compound	symmetry	system	functional	theoretical widest gap near the Fermi level [eV]	theoretical gap between filled and empty levels [eV]	net spin moment of the cell [μB]	largest spin moment on one atom [μB]
ScIn2Ga3N6	P3m1	C incorporated on the N sublattice (next to 3 Ga and 1 Sc), 1 in 24	HSE06 hybrid DFT	1.225	1.225	1	0.529